Calculated properties

Zr3Be2B4 (space group C2/m) was studied in r2SCAN, where its Vzz at the Be nucleus equals 0.20 ×10²¹ V/m², its asymmetry parameter of the electric field gradient at Be equals 0.56, its Be quadrupolar coupling magnitude equals 0.262 MHz and its highest nuclear quadrupole resonance frequency of beryllium equals 0.138 MHz.